Simulation summary

DFT-PBEsol predicts that L21 Ni2HfGa has a heat of formation of -0.6 eV per atom.